## HfMoO5 (I4mm)
GGA-PBE results
volume of the unit cell (Z = 2): 270.3 Å³

## ScInN2 (P3m1)
GGA-PBEsol results
volume of the unit cell: 117.4 Å³
number of formula units Z: 2

## TlSe-type InGaSe2 (I4/mcm)
r2SCAN+rVV10 results
volume of the unit cell: 404.5 Å³
number of atoms in the cell: 16
volume per atom: 25.28 Å³

## MgTe (P6_3mc)
GGA-PBE results
volume of the unit cell (8 atoms): 275.6 Å³

## Mg3NiNb2O9 (P321)
r²SCAN results
volume of the unit cell: 320.1 Å³
number of formula units Z: 2

## SnSi2CGe2 (Cm)
DFT-LDA results
volume of the unit cell (Z = 2): 216.6 Å³

## NaMgAs (F-43m)
GGA-PBEsol results
volume of the unit cell (12 atoms): 274.3 Å³

## Fe2GeO4 (Fd-3m)
r²SCAN results
volume of the unit cell (56 atoms): 589.9 Å³

## AuCu3-type YIn3
DFT-LDA results
volume of the unit cell (Z = 1): 91.44 Å³

## Sc2Se3 (P2_1/m)
r2SCAN+D3(BJ)-ATM results
volume of the unit cell: 242.6 Å³
number of atoms in the cell: 10

## Y3O4I (P4/mmm)
r²SCAN results
volume of the unit cell (Z = 1): 144.3 Å³

## AgMnO2 (P6_3/mmc)
GGA-PBE results
remark: not the ground state
volume of the unit cell (16 atoms): 203.7 Å³
volume per atom: 12.73 Å³

## InGa3Se4I4 (P1)
HSE06+D3(BJ) results
volume of the unit cell (12 atoms): 367.8 Å³
volume per atom: 30.65 Å³

## MnAlGe (I4mm)
HSE results
volume of the unit cell: 75.59 Å³
number of formula units Z: 2
volume per atom: 12.60 Å³

## LaScCu4 (P6/mmm)
r²SCAN results
volume of the unit cell (6 atoms): 107.9 Å³

## LaRuGe (P4/nmm)
PET-MAD-S 1.6 (machine-learned potential) results
volume of the unit cell (6 atoms): 132.7 Å³
volume per atom: 22.12 Å³

## SrCu2O2 (I41/amd)
r2SCAN+rVV10 results
volume of the unit cell: 287.0 Å³
number of atoms in the cell: 20
volume per atom: 14.35 Å³

## MgTaRuAu (F-43m)
HSE results
volume of the unit cell (16 atoms): 259.2 Å³
volume per atom: 16.20 Å³

## Sr4MnRuO8 (P4/mmm)
r2SCAN+U results
volume of the unit cell (Z = 1): 187.0 Å³

## Ag5InSn2 (Pmm2)
GGA-PBE results
volume of the unit cell (Z = 1): 164.6 Å³

## diamond (C)
r²SCAN results
volume of the unit cell (8 atoms): 45.12 Å³
volume per atom: 5.640 Å³

## α-Hf
LAK results
volume of the unit cell: 46.71 Å³
number of atoms in the cell: 2

## NaCoInF6 (P321)
PBE+U results
volume of the unit cell: 368.0 Å³
number of formula units Z: 3

## Hg2OS (I-42d)
vdW-DF-cx results
volume of the unit cell: 342.1 Å³
number of formula units Z: 4

## zinc blende InSb (F-43m)
optB88-vdW results
volume of the unit cell (Z = 4): 294.6 Å³

## Pt3RhCo6 (P3m1)
HSE results
volume of the unit cell: 134.1 Å³
number of formula units Z: 1

## CaIr2GaSi (P4/nmm)
GGA-PBEsol results
volume of the unit cell (Z = 2): 170.2 Å³

## Cs2CuPS4 (Fddd)
r2SCAN+rVV10 results
volume of the unit cell: 1821 Å³
number of atoms in the cell: 64
volume per atom: 28.46 Å³

## CsRbK4O2Cl2 (P4/m)
HSE results
volume of the unit cell (10 atoms): 295.0 Å³

## CdAlBiS (R3m)
GGA-PBEsol results
volume of the unit cell (hexagonal axes, Z = 3): 338.3 Å³
volume per atom: 28.19 Å³

## ZnGeO3 (R-3c)
MACE-MPA-0 (machine-learned potential) results
volume of the unit cell (hexagonal axes): 296.8 Å³
number of atoms in the cell: 30

## InW (Pm-3m)
PET-MAD-S 1.6 (machine-learned potential) results
volume of the unit cell: 35.93 Å³
number of formula units Z: 1